| compound | space group | functional | net spin moment [μB per atom] |
|---|---|---|---|
| Zn$_{2}$Au | Cmcm | r²SCAN | 0.00 |